Computed values

At the DFT (r2SCAN) level, PrPdPb intermetallic in P6̄2m, #189 shows a field gradient Vzz (Pb) of 21.3 ×10²¹ V/m² and a field gradient's asymmetry (Pb) of 0.30.
According to r²SCAN+rVV10, Cs3AgO2 in Pnnm has a hole mass (along c) of 2.1 m_e, a hole mass (along a) of 2.8 m_e and a hole mass (along b) of 3.0 m_e.
At the r²SCAN+rVV10 level, C₁₀H₁₂CdO₈ in C2/c, #15 shows a field gradient Vzz (Cd) of 8.14 ×10²¹ V/m² and a field gradient's asymmetry (Cd) of 0.06.
According to DFT (r2SCAN), Am₂SiO₇C in P1̄, #2 has a nearest neighbours (C–O) of 1.27 Å, a nearest neighbours (Si–O) of 1.62 Å and a nearest neighbours (Am–O) of 2.36 Å.
According to r²SCAN+rVV10, lanthanum zinc phosphide (La₂ZnP) in Cmcm, #63 has a bulk modulus of 60 GPa.
According to DFT (r2SCAN), lutetium iridium platinum silicide (LuIrPtSi₂) in P4/nmm, #129 has a volume of 16 Å³/atom.
According to DFT (r2SCAN), Ge₄SSe₃ in R3̄m, #166 has a formation energy of -0.1 eV/atom.
At the TPSS level, NbPt2 in I4/mmm (remark: doubtful: it includes the strain energy of another functional's geometry) shows a formation energy of -0.6 eV/atom.